Simulation summary

Crystal, Space group, Functional, Result
SnMgTe2, R-3m, PBEsol, unit cell volume (hexagonal axes) 344.6 Å³; number of atoms in the cell 12
tetragonal Cu₄La₃SbO₄S₂Se₂, I4mm, r2SCAN, unit cell volume (Z = 2) 546.0 Å³; volume per atom 17.06 Å³
In3GaP4, P-43m, r2SCAN, unit cell volume 194.3 Å³; number of formula units Z 1
LiScPdGe, P4/nmm, PET-OMat-S (machine-learned potential), unit cell volume 136.0 Å³; number of atoms in the cell 8; volume per atom 16.99 Å³
monoclinic Al₃Te₄, C2/m, PBEsol, unit cell volume 361.3 Å³; number of formula units Z 2
orthorhombic LiBiCr₂O₆, Cmm2, PBE+U, unit cell volume 253.2 Å³; number of formula units Z 2
tetragonal Ca₂LaMg₂Si₂O₈(AsO₄), I4₁/acd, r2SCAN, unit cell volume 1867 Å³; number of atoms in the cell 160
TlBiSSe, C2/m, PBE, unit cell volume 467.5 Å³; number of atoms in the cell 16
monoclinic RbMn₄O₈, Cm, r2SCAN, unit cell volume 283.1 Å³; number of formula units Z 2
orthorhombic La₂GaAl₅, Amm2, HSE06, unit cell volume 354.6 Å³; number of formula units Z 2; volume per atom 22.16 Å³
orthorhombic RbScF₄, Pmmn, r2SCAN, unit cell volume 396.2 Å³; number of formula units Z 4
cubic ScHfRh₂, Fm-3m, HSE06, unit cell volume 270.6 Å³; number of formula units Z 4